Formula	Symmetry	System	Theory	Computed band gap [eV]
Ag2InGaO4	No. 164	-	HSE06	1.8
Zr2CoNiSi2	No. 12	+0.75% uniaxial strain along [100]	HSE06	0.0